Hf2MoGa [P4/mmm] / r2SCAN / λ_dip (reflectance): 620 nm / reflectivity at the dip: 47 %